Calculated properties

Cs$_{2}$Ac$_{2}$ZrSe$_{6}$ [C2/m, monoclinic], actinium-on-cesium antisite (AcCs), in the growth that favours it most
functional: r²SCAN+rVV10 with HSE06 band edges
remark: further charges may be stable
midgap formation energy: 0.54 eV